Simulation summary

Task: estimate the r²SCAN result for amorphous Si81B19 oxynitride with 6% N (remark: a learned potential made the glass).
Answer: static dielectric constant ε$_0$ 3.94

Q: What does r²SCAN+U give for BaCo4InO7 (P1)?
A: The ΔE$_{hull}$ is 17 meV/atom and the volumetric mass density is 5.84 g/cm³.

Q: What does r²SCAN and r²SCAN+rVV10 give for Te$_2$SO$_7$ (Pmn2$_1$, orthorhombic)?
A: The ion-clamped dielectric constant is 4.10, the ionic dielectric constant is 14.1, the optical index n is 2.03, the refractive index anisotropy (Δn) is 0.074, the normal-incidence reflectance below the band gap is 0.115 and the electronic polarizability is 16.6 Å³ per formula unit.

Q: What does r²SCAN + SOC give for Co3Ni (Pmm2)?
A: The magnetic anisotropy constant K is 0.56 MJ/m³, the MAE is 0.037 meV per magnetic atom, the μ₀H_a is 0.83 T, the hardness parameter κ is 0.50, the upper limit of the energy product is 564 kJ/m³ and the spin magnetization is 1.68 T.